Simulation summary

## monoclinic lanthanum bismuth selenide LaBi₃Se₆ in P2₁/m, #11, point defect V(Bi), site 2e at 0.34 0.25 0.44
HSE06 results
transition level above valence band (+3/+1): 0.15 eV
transition level below conduction band (+3/+1): 1.42 eV
transition level above valence band (+1/-3): 0.60 eV
transition level below conduction band (+1/-3): 0.98 eV

## triclinic V₂OF₅ in P1, #1
r²SCAN+U results
elastic constant (C24): -27.3 GPa
elastic constant (C25): 0.6 GPa
elastic constant (C26): -2.2 GPa
elastic constant (C34): -0.9 GPa
elastic constant (C35): -1.1 GPa
elastic constant (C36): -1.8 GPa

## tetragonal Sc₃CuZn₂ intermetallic in P4/mmm, #123
r2SCAN results
elastic constant (C11): 126 GPa
elastic constant (C12): 67.1 GPa
elastic constant (C13): 67.9 GPa
elastic constant (C33): 123 GPa
elastic constant (C44): 66.8 GPa
elastic constant (C66): 68.2 GPa

## β-Al1.5In0.5O3/β-Ga2O3 on β-Ga2O3(001)
a dielectric-dependent hybrid with spin–orbit coupling results
remark: this method failed a lab check: barrier for holes
hole barrier from the first layer into the second: -0.254 eV

## tetragonal Ag₆GeO₄(SO₄) in I4₁/amd, #141, (1 0 1) face, terminated by O over Ag
r2SCAN results
work function: 6.22 eV

## tetragonal Ga₃₂As₈P₂₃N(1 0 2) in I4̄2m, #121
r2SCAN results
surface energy: 1.04 J/m2

## cubic samarium rhodium carbide SmRh₃C(1 1 0) in Pm3̄m, #221
r2SCAN results
surface energy: 1.88 J/m2

## Ga4SnO8 in C2/m
r2SCAN results
energy of formation: -2.03 eV/atom

## tetragonal La₂MgAg₃Sn₄ intermetallic in P4̄m2, #115
r2SCAN results
volume: 25.0 Å³/atom

## orthorhombic barium strontium bismuth sulfide Ba₃SrBi₂S in Immm, #71
r²SCAN+rVV10 shifted to the HSE06 gap results
theoretical onset above band gap: 0.16 eV
onset of direct absorption at 10 per μm: 1.64 eV
direct absorption at 589 nm: 24 per μm
efficiency of an ideal solar cell 0.5 μm thick by direct absorption: 28.2 %

## monoclinic hafnium titanium oxide Hf₃TiO₈ in C2/m, #12, -2.4% biaxial strain in the (001) plane
HSE06 results
theoretical smallest direct gap: 4.378 eV

## monoclinic rubidium cadmium palladium chloride Rb₂Cd₂PdCl₈ in C2/m, #12
r²SCAN+rVV10 results
field gradient Vzz (Rb): -2.57 ×10²¹ V/m²
field gradient's asymmetry (Rb): 0.03
quadrupole coupling size (Rb): 8.30 MHz
highest NQR line (Rb): 4.15 MHz
field gradient Vzz (Cd): -15.5 ×10²¹ V/m²
field gradient's asymmetry (Cd): 0.91

## orthorhombic manganese iron iridium germanide MnFeIrGe in Pmn2₁, #31
r2SCAN results
field gradient Vzz (Mn): 1.08 ×10²¹ V/m²
field gradient's asymmetry (Mn): 0.42
quadrupole coupling size (Mn): 8.59 MHz
highest NQR line (Mn): 2.50 MHz
field gradient Vzz (Fe): 5.24 ×10²¹ V/m²
field gradient's asymmetry (Fe): 0.17

## tetragonal BeAl₂SiN₄ in I4̄2m, #121
HSE06 results
net moment: 0.00 μB/atom

## Nb5Sn in Cmmm
r2SCAN results
width of hyperbolic range: 0.00 eV
mean interband ε2 from 800 to 2500 nm: 51

## monoclinic cesium rubidium thallium oxide Cs₂RbTlO₃ in C2/m, #12
r²SCAN+rVV10 results
field gradient Vzz (Rb): -5.75 ×10²¹ V/m²
field gradient's asymmetry (Rb): 0.31
quadrupole coupling size (Rb): 18.6 MHz
highest NQR line (Rb): 9.44 MHz
field gradient Vzz (Tl): 32.2 ×10²¹ V/m²
field gradient's asymmetry (Tl): 0.33